Calculated properties

At the PET-OMat-S (machine-learned potential) level, YCd₂Si₂ [P-3m1] shows an elastic constant C44 of 21.77 GPa.